Simulation summary

ZrBr2 (space group C2/m) by r²SCAN+rVV10 → formation energy from the elements -1.50 eV per atom [expt.: ZrBr2 (phase not stated): formation enthalpy -404.6 kJ/mol]
TiCrN2 (space group R-3m) by r²SCAN → formation energy from the elements -1.37 eV per atom
vacancy-ordered double perovskite Rb2HfBr6 (space group Fm-3m) by r²SCAN+rVV10 → formation energy from the elements -1.86 eV per atom
GaAuZnO3 (space group R3m) by r²SCAN → formation energy from the elements -1.41 eV per atom
TiRh2Be (space group P4/mmm) by r²SCAN → formation energy from the elements -0.82 eV per atom
AuK2 (space group Cmcm) by r²SCAN → formation energy from the elements -0.16 eV per atom
USb2O6 (space group C2/m) by r²SCAN+rVV10 → formation energy from the elements -2.29 eV per atom
LiKO (space group Cmce) by HSE → formation energy from the elements -1.43 eV per atom
HgTlI (space group P4/nmm) by HSE → formation energy from the elements -0.39 eV per atom
RbIn(CO3)2 (space group C2/c) by HSE → formation energy from the elements -1.63 eV per atom
magnesium thioindate (space group I-4) by r²SCAN → formation energy from the elements -1.01 eV per atom
GaPtSe (space group P2_1/c) by r²SCAN → formation energy from the elements -0.63 eV per atom